Calculated properties

r2SCAN+U predicts that SrFe2O4 (space group P21/c) has a volume of the unit cell of 807.5 Å³, a number of atoms in the cell of 56 and a volume per atom of 14.42 Å³.

PET-OMat-S (machine-learned potential) predicts that W3HfC2N2 (space group Pmm2) has a volume of the unit cell (8 atoms) of 87.86 Å³ and a volume per atom of 10.98 Å³.